monoclinic Ba₂VSe₄ (P2₁/m); r²SCAN+rVV10; average vibrational frequency of the barium atoms 77 1/cm; average vibrational frequency of the vanadium atoms 272 1/cm; average vibrational frequency of the selenium atoms 121 1/cm
monoclinic dibarium trisilicate (P2₁/c); DFT (r2SCAN); average vibrational frequency of the barium atoms 96 1/cm; average vibrational frequency of the silicon atoms 594 1/cm; average vibrational frequency of the oxygen atoms 488 1/cm